Calculated properties

| Crystal | Symmetry | System | Functional | Result |
|---|---|---|---|---|
| Sc3Mg2Zr | P4/mmm | - | DFT (r2SCAN) | E_hull 10 meV/atom; cohesive energy (E_coh) 3.56 eV atom⁻¹; density of states at the Fermi level 0.82 per eV per atom; γ_bare 11.58 mJ/(mol K²); mass density 3.21 g/cc |
| NiCu2Sn4 | C2/m | - | PBEsol+DMFT | electronic heat capacity coefficient 6.657 mJ/(mol K²) |
| TaZrVN3 | P3 | - | PBEsol+DMFT | electronic heat capacity coefficient 4.356 mJ/(mol K²) |
| ordered ZnTe0.5S0.5 | P-4m2 | - | DFT (r2SCAN) | molar heat capacity at constant volume at 50 K 16.4 J/(mol K); molar heat capacity at constant volume at 100 K 32.0 J/(mol K); molar heat capacity at constant volume at 200 K 43.6 J/(mol K); molar heat capacity at constant volume at 298 K 46.8 J/(mol K); molar heat capacity at constant volume at 600 K 49.2 J/(mol K); molar heat capacity at constant volume at 1000 K 49.6 J/(mol K) |
| Ga2AlSbAs2 | Cm | - | DFT-PBEsol | lowest zone-center optical phonon frequency (negative if imaginary) 62.79 cm⁻¹; orientation-averaged linear thermal expansion coefficient α_L(300 K) 4.987 10⁻⁶/K; Grüneisen parameter at 300 K 0.610; heat capacity at 300 K under constant pressure 138.90 J/(mol K); S(298.15 K) 201.90 J/(mol K) |
| V2CrFe | P4/mmm | - | DFT (r2SCAN) | E_hull 0.0 meV/atom; cohesive energy (E_coh) 4.45 eV atom⁻¹; density of states at the Fermi level 0.55 per eV per atom; γ_bare 5.24 mJ/(mol K²); mass density 6.87 g/cc |
| CoNi2 | P-3m1 | (0001) surface, 12.0 Å film | PBEsol+DMFT | electronic heat capacity coefficient 70.80 mJ/(mol K²) |
| AgPtTeO6 | C2/c | - | DFT (r2SCAN) | molar heat capacity at constant volume at 50 K 29.7 J/(mol K); molar heat capacity at constant volume at 100 K 69.3 J/(mol K); molar heat capacity at constant volume at 200 K 130.5 J/(mol K); molar heat capacity at constant volume at 298 K 167.4 J/(mol K); molar heat capacity at constant volume at 600 K 207.0 J/(mol K); molar heat capacity at constant volume at 1000 K 217.8 J/(mol K) |